Simulation summary

Zr₃WReOsSi₃(211̄) slab (#6); r2SCAN; surface energy γ 2.48 J m⁻²
Ni₈Al₂Si(101) slab (#123); r2SCAN; surface energy γ 2.40 J m⁻²
La₂CuSbS₆(111̄) slab (#14), outermost layer half a layer of S, subsurface La; r2SCAN; surface energy γ 0.54 J m⁻²
Zr₆In₂N(111) slab (#225), 5.1 Å thick film; PET-OMAD-S (machine-learned potential); surface energy γ 1.57 J m⁻²
HfZrO(011) slab (#14); r2SCAN; surface energy γ 1.80 J m⁻²
LaMgRh(100) slab (#62), outermost layer half a layer of Mg, subsurface half a layer of Mg and La; r2SCAN; surface energy γ 0.91 J m⁻²
Ho3Ga5 (Cmcm), (110) surface; r2SCAN; surface energy γ 1.25 J m⁻²
MnCo₂B(011) slab (#71); r2SCAN; surface energy γ 1.97 J m⁻²
Ra₂SiO₄(0001) slab (#164); r2SCAN (remark: may be polar); surface energy γ 1.21 J m⁻²
MnFe₇(100) slab (#139), 7.9 Å thick film; MACE-MPA-0 (machine-learned potential); surface energy γ 2.48 J m⁻²
Pr₂Pd₄P₃(114) slab (#119); r2SCAN; surface energy γ 1.18 J m⁻²
Ta₂NbWC₄(112̄0) slab (#160), 7.8 Å thick film; r2SCAN; surface energy γ 3.12 J m⁻²
LuCu4In (P63mc), (10-10) surface; r2SCAN; surface energy γ 1.52 J m⁻²
Yb₂O₂(CN₂) (#164), (011̄1) surface, outermost layer O, subsurface N; r2SCAN; surface energy γ 0.79 J m⁻²
Na2InGaSn4 (P21), (110) surface; r2SCAN+rVV10; surface energy γ 0.60 J m⁻²
Sr3Y2Ge3O12 (Ia-3d), (100) surface; r2SCAN; surface energy γ 1.52 J m⁻²
Sb₄Si₃O₁₂(110) slab (#220); r2SCAN+rVV10; surface energy γ 1.00 J m⁻²
AuNiBi2 (P-3m1), (10-10) surface, 7.5 Å film; vdW-DF3-opt1 (remark: doubtful: it includes the strain energy of another functional's geometry); surface energy γ 0.71 J m⁻²
AlAs(201) slab (#136); r2SCAN+rVV10; surface energy γ 0.86 J m⁻²
Y₃CuSnS₇(0001) slab (#173); r2SCAN (remark: may be polar); surface energy γ 0.79 J m⁻²
A15 V₃Co(110) slab, outermost layer half a layer of V, subsurface V and Co; r2SCAN; surface energy γ 3.42 J m⁻²
NaFe₄N₄(101̄1) slab (#164); r2SCAN; surface energy γ 1.46 J m⁻²
CoAl₂(111) slab (#227), nonmagnetic calculation; r2SCAN; surface energy γ 1.91 J m⁻²
La4Cu2O (I4/mmm), (101) surface; r2SCAN; surface energy γ 0.87 J m⁻²
SiO₂(011) slab (#72), outermost layer O, subsurface Si; r2SCAN; surface energy γ 2.39 J m⁻² [observed: SiO2 (phase not stated): mean surface energy = 0.2577 J/m² (powder, filler surface in air, sum of dispersion and polar components, gravimetric wetting measurement)]
Zr₃Cr₂N₅(100) slab (#12), 17.5 Å thick film; PET-OMat-S (machine-learned potential); surface energy γ 1.80 J m⁻²
Nb5Ga3 (I4/mcm), (101) surface, ending in Nb over Ga; r2SCAN; surface energy γ 2.26 J m⁻²
Sn₂TeSe₆(201̄) slab (#12), outermost layer 3 Se, subsurface Sn₂Te; r2SCAN+rVV10; surface energy γ 0.15 J m⁻²
Zn₃GaAlO₆(101̄1) slab (#160); r2SCAN (remark: may be polar); surface energy γ 1.22 J m⁻²
pyrite-type GeN2 (Pa-3), (001) surface, 9.4 Å film; LDA (remark: doubtful: it includes the strain energy of another functional's geometry); surface energy γ 2.06 J m⁻²
BiInTa₂O₈(010) slab (#13); r2SCAN+rVV10; surface energy γ 0.98 J m⁻²
MnPdPt (I4/mmm), (114) surface; r2SCAN; surface energy γ 1.75 J m⁻²